Q: What does HSE06 give for a Fe dopant on a Si site in SiN1.333 glass (remark: this method failed its lab check in oxides; a learned potential made the glass)?
A: The standard deviation over sites of the transition level above valence band (-1/-2) is 0.36 eV.

Task: estimate the HSE06 result for Mg at an interstitial site in La2O3 glass (remark: this method failed its lab check; a learned potential made the glass).
Answer: standard deviation over sites of the transition level above valence band (+2/+1) 0.18 eV, standard deviation over sites of the transition level above valence band (+1/0) 0.30 eV and standard deviation over sites of the transition level above valence band (+2/0) 0.12 eV